DFT results

crystal, symmetry, system, theory, result
Cs2KVI6, C2/m, -, r2SCAN+U+rVV10, energy above hull 41 meV/atom; density 4.24 g/cm³; formation energy with spin-orbit coupling -1.261 eV/atom
Ca2FeN2, C2/m, -, r²SCAN, bulk modulus 80 GPa
Cu3AgCl4, I-42m, (001)-plane biaxial strain: +0.8%, GFN1-xTB (tight binding), lowest optical phonon at the zone centre (negative if imaginary) 57.04 cm⁻¹
ZrTi2VN4, R3m, -, HSE, density of states within about 0.2 eV of the Fermi level 0.386 states/eV per atom
Cs2Hg2NiBr8, P-1, -, r2SCAN+U+rVV10, density 5.24 g/cm³
RaCrP2O7, P-1, -, r2SCAN+U, energy above hull 0.0 meV/atom; density 4.94 g/cm³; formation energy with spin-orbit coupling -2.724 eV/atom
Zr4C2AsS, P-6m2, -, r²SCAN, nearest neighbours (Zr–C) 2.34 Å; nearest neighbours (Zr–S) 2.70 Å; nearest neighbours (Zr–As) 2.75 Å
SmEr3S6, P21/m, -, r²SCAN, formation energy -2.42 eV per atom
Ti4Ta4CrMo, P-1, -, PET-MAD-S 1.6 (machine-learned potential), volume 16.8 Å³ per atom
In4SiS3, Pmmm, -, r²SCAN, volume 22.0 Å³ per atom
SmP3O9 (samarium metaphosphate), C2221, -, r²SCAN, nearest neighbours (P–O) 1.48 Å; nearest neighbours (Sm–O) 2.34 Å
Ti2Co2SiGe, P21/m, "SL with (m, n) = (2, 2)", HSEsol, computed band gap 0.00 eV